r2SCAN meta-GGA predicts that tetragonal Li<sub>7</sub>O<sub>2</sub>Cl<sub>3</sub> in No. 139 has a lowest zone-center optical phonon frequency (negative if imaginary) of 104.7 1/cm, a mean clamped-ion dielectric constant of 2.909, a long-wavelength index of refraction (isotropic average) of 1.706 and a double refraction (n<sub>e</sub> − n<sub>o</sub>) of -0.004.

rVV10 gives trigonal TiSnS<sub>4</sub> in No. 156 (-3% biaxial strain parallel to (0001)) a lowest zone-center optical phonon frequency (negative if imaginary) of 22.80 1/cm.

HSE06 hybrid DFT predicts that trigonal Ag<sub>2</sub>HfP<sub>2</sub> in No. 164 has a lowest zone-center optical phonon frequency (negative if imaginary) of 65.17 1/cm.

PET-OMat-S (machine-learned potential) predicts that D019 MoCo<sub>3</sub> has a lowest zone-center optical phonon frequency (negative if imaginary) of 131.2 1/cm.